Calculated properties

LDA gives Mg<sub>4</sub>ZnHgAs<sub>4</sub> (P3m1) (-4.5% strain along the [0001] axis, no transverse cell relaxation) a strong-absorption onset (α = 10 μm⁻¹) of 1.387 eV, a spectral reflectance at 589 nm of 43.97 %, a refractive index n (λ = 589 nm) of 4.569, an optical constant k at λ = 589 nm of 1.265, a refractive index n (λ = 193 nm) of 0.951 and an optical constant k at λ = 193 nm of 2.515. WC predicts that Cs2AgRhCl6 (Fm-3m) has a strong-absorption onset (α = 10 μm⁻¹) of 1.911 eV, a spectral reflectance at 589 nm of 39.96 %, a refractive index n (λ = 589 nm) of 3.615, an optical constant k at λ = 589 nm of 1.669, a refractive index n (λ = 193 nm) of 2.030 and an optical constant k at λ = 193 nm of 0.175.